{"formula": "monoclinic Cs2B2S7", "sg": "C2/c", "xc": "r2SCAN+rVV10", "electron effective mass [m0]": 1.20}